1. CsZnInTe3 [Amm2, No. 38]: r²SCAN calculated least direct gap 1.65 eV
2. Hf2Os3Sb2 [R3m, No. 160]: HSE06 calculated least direct gap 0.52 eV
3. K3Pt2O4 [Cmcm, No. 63]: r²SCAN calculated least direct gap 0.06 eV
4. Ga5P3Se3 [I212121]: HSE06 calculated least direct gap 2.00 eV, density 4.54 g/cm³
5. NaBeAs [P4/nmm, No. 129]: GGA-PBE calculated least direct gap 1.38 eV
6. Na2CoH5 [Fmm2, No. 42]: r²SCAN calculated least direct gap 0.59 eV
7. LiCu2TaO4 [C2/c, No. 15]: GGA-PBEsol calculated least direct gap 2.05 eV
8. TlAlMo2O8 [P-3m1, No. 164]: HSE06 calculated least direct gap 5.32 eV